{"compound": "AgGa7Se8", "space_group": "P-3m1", "method": "r2SCAN+rVV10", "conventional cell volume (Z = 2) [Å³]": 793.0}
{"compound": "Pb₂Ti₂Ca", "space_group": "P4/nmm", "method": "PET-OMAD-S (machine-learned potential)", "conventional cell volume (10 atoms) [Å³]": 252.7}
{"compound": "RhRb₃Cl₂F₄", "space_group": "C2/m", "method": "HSE06 hybrid DFT", "conventional cell volume (Z = 2) [Å³]": 524.5}
{"compound": "cubic GeTe", "space_group": "Fm-3m", "method": "WC", "conventional cell volume [Å³]": 205.6, "number of formula units Z": 4}
{"compound": "MoTaC₂", "space_group": "P6̄", "method": "SOGGA", "conventional cell volume (Z = 3) [Å³]": 134.8, "volume per atom [Å³]": 11.23}
{"compound": "NiCrF6", "space_group": "R-3", "method": "SevenNet-0 (machine-learned potential)", "remark": "not the ground state", "conventional cell volume (hexagonal axes, Z = 3) [Å³]": 319.0}
{"compound": "Al₆CoGe₂", "space_group": "P6̄", "method": "r2SCAN meta-GGA", "conventional cell volume [Å³]": 146.5, "number of atoms in the cell": 9, "volume per atom [Å³]": 16.28}
{"compound": "Y₄CS₃", "space_group": "I4/mmm", "method": "DFT (PBEsol)", "conventional cell volume (Z = 2) [Å³]": 311.2, "volume per atom [Å³]": 19.45}
{"compound": "Zn₂STe", "space_group": "P4̄m2", "method": "DFT-LDA", "conventional cell volume [Å³]": 90.72, "number of formula units Z": 1, "volume per atom [Å³]": 22.68}
{"compound": "hexagonal CdS", "method": "MACE-MPA-0+D3(BJ) (machine-learned potential)", "conventional cell volume (4 atoms) [Å³]": 101.3}
{"compound": "Ta2VMo5", "space_group": "I4/mmm", "method": "MS-PBEl", "conventional cell volume [Å³]": 252.4, "number of atoms in the cell": 16}
{"compound": "AlBeSiPN₂", "space_group": "Cc", "method": "PET-OMat-S+D3(BJ) (machine-learned potential)", "conventional cell volume (24 atoms) [Å³]": 269.7}
{"compound": "RuBeSi", "space_group": "Fmm2", "method": "DFT (PBEsol)", "remark": "doubtful: it relaxed to a cell whose proportions differ from the given one's by over 8%", "conventional cell volume (12 atoms) [Å³]": 132.4}
{"compound": "GaInZn₄Sr₂Ge₂", "space_group": "Amm2", "method": "vdW-DF-C09", "conventional cell volume [Å³]": 411.9, "number of formula units Z": 2, "volume per atom [Å³]": 20.59}
{"compound": "Ni₃CuRh₆Ru₆", "space_group": "Fmm2", "method": "r2SCAN meta-GGA", "conventional cell volume (Z = 4) [Å³]": 829.6}
{"compound": "Nb2SiO5", "space_group": "C2/c", "method": "r2SCAN meta-GGA", "conventional cell volume [Å³]": 1535, "number of formula units Z": 16, "volume per atom [Å³]": 11.99}
{"compound": "Mn₂NaO₄", "space_group": "C2/c", "method": "r2SCAN meta-GGA", "conventional cell volume (Z = 4) [Å³]": 307.4}
{"compound": "NaCl-type GaAs", "method": "DFT (PBE)", "conventional cell volume [Å³]": 157.3, "number of formula units Z": 4, "volume per atom [Å³]": 19.66}
{"compound": "SnCd₂PbTe₄", "space_group": "Pmmm", "method": "DFT-LDA", "conventional cell volume (8 atoms) [Å³]": 229.1, "volume per atom [Å³]": 28.64}
{"compound": "CaO2", "space_group": "Immm", "method": "LAK", "conventional cell volume (6 atoms) [Å³]": 78.05}
{"compound": "MgO", "space_group": "R3̄m", "method": "PET-MAD-S 1.6 (machine-learned potential)", "conventional cell volume (hexagonal axes) [Å³]": 449.4, "number of atoms in the cell": 48}
{"compound": "InAs", "method": "revPBE", "conventional cell volume (Z = 4) [Å³]": 242.6}
{"compound": "MgCo6Ga6", "space_group": "Immm", "method": "r2SCAN meta-GGA", "conventional cell volume (Z = 2) [Å³]": 347.6}
{"compound": "Ga2AlBSb4", "space_group": "P-42m", "method": "DFT-LDA", "conventional cell volume [Å³]": 199.8, "number of atoms in the cell": 8, "volume per atom [Å³]": 24.97}